compound; space group; functional; result
tetragonal V₄MoIr₅; P4/mmm; DFT-r2SCAN; "unscreened plasma energy of the conduction electrons 6.20 eV; unscreened plasma energy (minimum over polarisation directions) 5.26 eV; lowest bulk plasmon energy 12.74 eV; solar absorptance α_s (opaque) 36 %; visible transmittance T_vis at a film thickness of 10 nm 11 %; bandwidth of hyperbolic dispersion 0.00 eV"
tetragonal Fe₅Co; P4/mmm; DFT-r2SCAN; "unscreened plasma energy of the conduction electrons 6.37 eV; unscreened plasma energy (minimum over polarisation directions) 6.08 eV; lowest bulk plasmon energy 7.01 eV; localized surface plasmon resonance quality factor −ε_1/ε_2 at 633 nm 0.06; solar absorptance α_s (opaque) 39 %; visible transmittance T_vis at a film thickness of 10 nm 24 %"